- Ti$_4$Rh$_4$AsP$_3$ in P-43m: DD-PBE0 threshold energy for strong absorption (10 per micrometer) 2.339 eV, reflectance (589 nm) 45.92 %, refractive index at a wavelength of 589 nm 5.205, optical extinction coefficient at a wavelength of 589 nm 0.028, refractive index at a wavelength of 193 nm 2.493, optical extinction coefficient at a wavelength of 193 nm 1.682
- Y$_8$Ti$_5$Tc$_3$O$_{28}$ in R-3m: r2SCAN+U maximum magnetic moment on an individual atom 1.72 μB, saturation magnetisation μ_0M_s 0.00 T, E(lowest non-FM order) − E(FM) -24 meV per magnetic atom
- CeO in Fm-3m: r2SCAN+U largest local spin moment inside an integration sphere 0.93 μB
- RaCrAsO in P4/nmm: r2SCAN+rVV10 abs(m$_{spin}$) on Cr (SOC) 3.25 μB, abs(m$_{spin}$) on As (SOC) 0.26 μB, abs(m$_{spin}$) on O (SOC) 0.25 μB, total spin moment M$_{spin}$ with spin–orbit coupling (SOC) 3.54 μB per formula unit
- Nd$_2$SbO(110) surface in P4/nmm: r²SCAN WF 2.33 eV
- Po$_2$Se in P6$_3$mc: r2SCAN+rVV10 formation energy per atom -0.05 eV atom⁻¹
- HfTiPd in P4/nmm: r²SCAN electron occupation of the 5d subshell per hafnium atom 3.0, Hf 5d-band center vs. E$_F$ (occupied states) -1.90 eV, electron occupation of the 3d subshell per titanium atom 2.9, Ti 3d-band center vs. E$_F$ (occupied states) -1.46 eV, electron occupation of the 4d subshell per palladium atom 9.2, Pd 4d-band center vs. E$_F$ (occupied states) -3.97 eV
- In$_2$TeS$_5$ in P1: r2SCAN+rVV10 hull distance 114 meV/atom, cohesive energy E$_c$ 3.27 eV atom⁻¹, calculated density 3.89 g cm⁻³, formation energy with SOC -0.364 eV atom⁻¹
- Ba2CuTeO6 in I4/mmm: HSE06, on the structure from r2SCAN+U high-frequency dielectric constant ε$_∞$ 4.21
- TiTaC2 in R-3m, dilute Cu solute: r²SCAN Cu solution enthalpy 2.51 eV, enthalpy of solution of Cu at saturation 2.51 eV, Cu impurity relaxation volume Ω$_{rel}$ 8.1 Å3, ΔH$_{sol}$(saturation) − ΔH$_{sol}$(elemental reference) 0.00 eV
- VNbCN in R-3m: HSE03 electronic density of states near the Fermi level (within about 0.2 eV) 0.357 states/eV per atom
- VSn in P2$_1$3, on the lattice of VGe: GGA-PBEsol electronic density of states near the Fermi level (within about 0.2 eV) 0.530 states/eV per atom, VRH shear modulus G 89.62 GPa, VRH-averaged elastic modulus E 246.3 GPa, single-crystal elastic constant C11 464.5 GPa, single-crystal elastic constant C12 257.4 GPa, single-crystal elastic constant C44 81.36 GPa
- CaB$_2$S$_4$ in R-3: r2SCAN shifted to the HSE06 gap ordinary index n$_o$ at 589 nm (E ⊥ c) 2.41, refractive index along the c axis at 589 nm 1.97
- Li$_5$Br$_4$Cl in P3m1: r²SCAN first-neighbor distance r(Li–Cl) 2.35 Å, first-neighbor distance r(Li–Br) 2.51 Å
- CoPtNiGa in P4/nmm: MACE-MPA-0 (machine-learned potential) formation energy per atom -0.25 eV atom⁻¹
- LaBiSbI3 in P3: r2SCAN+rVV10 magnetization M 0.00 μB/atom